First-principles data

According to r2SCAN, Ag4Au4Ge in #139 has a plasma energy ħω_p of 5.86 eV, an rms Fermi velocity ⟨v_F²⟩^(1/2) of 9.09 ×10⁵ m/s, an interconnect figure of merit ρλ of 13.6 ×10⁻¹⁶ Ω m², a minimum plasma frequency of 5.80 eV, a max. plasma freq. of 5.99 eV and a product of resistivity and electron mean free path along the most favourable axis of 11.8 ×10⁻¹⁶ Ω m².
According to r2SCAN, Sr2MgAu3Sn4 in #115 has a plasma energy ħω_p of 4.35 eV, an rms Fermi velocity ⟨v_F²⟩^(1/2) of 7.40 ×10⁵ m/s, an interconnect figure of merit ρλ of 20.2 ×10⁻¹⁶ Ω m², a minimum plasma frequency of 3.54 eV, a max. plasma freq. of 4.70 eV and a product of resistivity and electron mean free path along the most favourable axis of 17.6 ×10⁻¹⁶ Ω m².
At the r2SCAN level, LaNiPtSn2 in #129 shows a plasma energy ħω_p of 4.59 eV, an rms Fermi velocity ⟨v_F²⟩^(1/2) of 5.52 ×10⁵ m/s, an interconnect figure of merit ρλ of 13.7 ×10⁻¹⁶ Ω m², a minimum plasma frequency of 3.97 eV, a max. plasma freq. of 4.87 eV and a product of resistivity and electron mean free path along the most favourable axis of 12.3 ×10⁻¹⁶ Ω m².
According to r2SCAN, Au2MnGe in #51 has a plasma energy ħω_p of 4.51 eV, an rms Fermi velocity ⟨v_F²⟩^(1/2) of 6.28 ×10⁵ m/s, an interconnect figure of merit ρλ of 16.5 ×10⁻¹⁶ Ω m², a minimum plasma frequency of 3.53 eV, a max. plasma freq. of 5.34 eV and a product of resistivity and electron mean free path along the most favourable axis of 12.7 ×10⁻¹⁶ Ω m².
At the r2SCAN level, SmMn2Si2 in #139 shows a plasma energy ħω_p of 2.45 eV, an rms Fermi velocity ⟨v_F²⟩^(1/2) of 2.43 ×10⁵ m/s, an interconnect figure of merit ρλ of 20.5 ×10⁻¹⁶ Ω m², a minimum plasma frequency of 2.18 eV, a max. plasma freq. of 2.91 eV and a product of resistivity and electron mean free path along the most favourable axis of 14.9 ×10⁻¹⁶ Ω m².
At the r2SCAN level, MgAg2Zn2Ga2 in C2/m shows a plasma energy ħω_p of 7.33 eV, an rms Fermi velocity ⟨v_F²⟩^(1/2) of 11.5 ×10⁵ m/s, an interconnect figure of merit ρλ of 11.1 ×10⁻¹⁶ Ω m², a minimum plasma frequency of 5.07 eV, a max. plasma freq. of 8.36 eV and a product of resistivity and electron mean free path along the most favourable axis of 8.75 ×10⁻¹⁶ Ω m².
According to r2SCAN, YbPdZn in #62 has a plasma energy ħω_p of 3.64 eV, an rms Fermi velocity ⟨v_F²⟩^(1/2) of 3.89 ×10⁵ m/s, an interconnect figure of merit ρλ of 15.4 ×10⁻¹⁶ Ω m², a minimum plasma frequency of 3.16 eV, a max. plasma freq. of 4.03 eV and a product of resistivity and electron mean free path along the most favourable axis of 12.4 ×10⁻¹⁶ Ω m².
According to r2SCAN, CaNi2Sb2 in #129 has a plasma energy ħω_p of 4.22 eV, an rms Fermi velocity ⟨v_F²⟩^(1/2) of 4.86 ×10⁵ m/s, an interconnect figure of merit ρλ of 14.3 ×10⁻¹⁶ Ω m², a minimum plasma frequency of 3.29 eV, a max. plasma freq. of 4.61 eV and a product of resistivity and electron mean free path along the most favourable axis of 12.1 ×10⁻¹⁶ Ω m².
At the r2SCAN level, Ta3RuPt2 in #51 shows a plasma energy ħω_p of 4.58 eV, an rms Fermi velocity ⟨v_F²⟩^(1/2) of 3.86 ×10⁵ m/s, an interconnect figure of merit ρλ of 9.81 ×10⁻¹⁶ Ω m², a minimum plasma frequency of 3.52 eV, a max. plasma freq. of 5.50 eV and a product of resistivity and electron mean free path along the most favourable axis of 6.71 ×10⁻¹⁶ Ω m².
According to r2SCAN, Ca2Ni3ZnGe4 in P-4m2 has a plasma energy ħω_p of 5.02 eV, an rms Fermi velocity ⟨v_F²⟩^(1/2) of 6.04 ×10⁵ m/s, an interconnect figure of merit ρλ of 12.3 ×10⁻¹⁶ Ω m², a minimum plasma frequency of 3.96 eV, a max. plasma freq. of 5.47 eV and a product of resistivity and electron mean free path along the most favourable axis of 10.4 ×10⁻¹⁶ Ω m².
At the r2SCAN level, La2Mg3Zn2 in #12 shows a plasma energy ħω_p of 2.96 eV, an rms Fermi velocity ⟨v_F²⟩^(1/2) of 3.94 ×10⁵ m/s, an interconnect figure of merit ρλ of 24.1 ×10⁻¹⁶ Ω m², a minimum plasma frequency of 2.73 eV, a max. plasma freq. of 3.32 eV and a product of resistivity and electron mean free path along the most favourable axis of 20.0 ×10⁻¹⁶ Ω m².
At the r2SCAN level, Y2MgAu3Al4 in P-4m2 shows a plasma energy ħω_p of 5.08 eV, an rms Fermi velocity ⟨v_F²⟩^(1/2) of 6.80 ×10⁵ m/s, an interconnect figure of merit ρλ of 13.7 ×10⁻¹⁶ Ω m², a minimum plasma frequency of 4.14 eV, a max. plasma freq. of 5.49 eV and a product of resistivity and electron mean free path along the most favourable axis of 11.8 ×10⁻¹⁶ Ω m².
According to r2SCAN, Ba2SrOsO6 in #87 has a plasma energy ħω_p of 0.96 eV, an rms Fermi velocity ⟨v_F²⟩^(1/2) of 1.09 ×10⁵ m/s, an interconnect figure of merit ρλ of 78.5 ×10⁻¹⁶ Ω m², a minimum plasma frequency of 0.29 eV, a max. plasma freq. of 1.15 eV and a product of resistivity and electron mean free path along the most favourable axis of 56.8 ×10⁻¹⁶ Ω m².
According to r2SCAN, HfTa4W in #12 has a plasma energy ħω_p of 6.01 eV, an rms Fermi velocity ⟨v_F²⟩^(1/2) of 4.63 ×10⁵ m/s, an interconnect figure of merit ρλ of 6.71 ×10⁻¹⁶ Ω m², a minimum plasma frequency of 5.12 eV, a max. plasma freq. of 7.11 eV and a product of resistivity and electron mean free path along the most favourable axis of 4.77 ×10⁻¹⁶ Ω m².
At the r2SCAN level, Pd3Ag2Au3 in #71 shows a plasma energy ħω_p of 5.23 eV, an rms Fermi velocity ⟨v_F²⟩^(1/2) of 8.87 ×10⁵ m/s, an interconnect figure of merit ρλ of 16.7 ×10⁻¹⁶ Ω m², a minimum plasma frequency of 4.87 eV, a max. plasma freq. of 5.85 eV and a product of resistivity and electron mean free path along the most favourable axis of 13.5 ×10⁻¹⁶ Ω m².
At the r2SCAN+rVV10 level, IST in #164 shows a plasma energy ħω_p of 5.70 eV, an rms Fermi velocity ⟨v_F²⟩^(1/2) of 11.9 ×10⁵ m/s and an interconnect figure of merit ρλ of 18.5 ×10⁻¹⁶ Ω m².